r2SCAN meta-GGA run on InCr₅Se₈ [Cm, #8] finished: Psp = 8.3 μC/cm², upper bound on the polarization switching barrier = 1.5 meV per atom, upper bound on the polar well depth = 1.5 meV per atom, upper limit of the intrinsic coercive field = 2.1 MV/cm, E_nonpolar − E_polar = 1.5 meV per atom
r2SCAN+U run on CaCr₂F₁₀ [C2, #5] finished: Psp = 2.9 μC/cm², upper bound on the polarization switching barrier = 10.1 meV per atom
r2SCAN+U, at 0 K, by one route run on CaMnO₃ [Pnma, #62] finished: Psp = 0 μC/cm²
r2SCAN meta-GGA run on GdBiO₃ [Cm, #8] finished: Psp = 101 μC/cm², upper bound on the polarization switching barrier = 214 meV per atom, upper limit of the intrinsic coercive field = 35.6 MV/cm, E_nonpolar − E_polar = 214 meV per atom